Simulation summary

compound & space group & method & result \\
\hline
BrCa$_{3}$Cl$_{2}$P & P4/mmm & GGA-PBEsol & cell volume V (Z = 1) 183.7 Å³ \\
AuSe$_{16}$W$_{7}$ & Cm & r²SCAN+rVV10 & cell volume V (Z = 2) 1022 Å³ \\
Ge$_{3}$NbTa$_{2}$ & P$\bar{3}$m1 & GGA-PBEsol & cell volume V 105.4 Å³; number of formula units Z 1 \\
arsenic(V) oxide & P2$_{1}$2$_{1}$2$_{1}$ & r2SCAN meta-GGA & cell volume V (28 atoms) 343.3 Å³; volume per atom 12.26 Å³ \\